Simulation summary

NaLuTe2 (R-3m, no. 166); GGA-PBEsol; incompressibility: 33 GPa
Pd4AuBi (C2/m, no. 12); r²SCAN; incompressibility: 149 GPa